Computed values

[GGA-PBEsol] silver aluminium selenide (AgAlSe₂) in P3m1: softest optical mode frequency at q = 0 (negative if unstable) = 52.58 cm^-1
[GGA-PBEsol] ZnIrBa₂O₆ in Fm3̄m, ε_biax = -1% in the (001) plane (remark: not the ground state): softest optical mode frequency at q = 0 (negative if unstable) = 88.80 cm^-1